Computed values

At the r2SCAN level, SnHf3O8 in P2 shows a shear modulus G of 82.2 GPa, an elastic modulus (E) of 216 GPa, a lateral contraction ratio ν of 0.31, a ρ of 8.90 g/cc, a K of 186 GPa and an A^U of 0.67. At the PBEsol level, ReNaO3 in Pm-3m shows a shear modulus G of 101 GPa and an elastic modulus (E) of 264 GPa. According to r2SCAN, Mo2FeNiCa2Sr2O12 in P2_1/c has a shear modulus G of 73 GPa and an elastic modulus (E) of 191 GPa. At the r2SCAN level, Zn4MgSc2Y in R-3m shows a shear modulus G of 34.0 GPa, an elastic modulus (E) of 87.9 GPa, a lateral contraction ratio ν of 0.29, a ρ of 5.01 g/cc, a K of 70.2 GPa and an A^U of 1.1.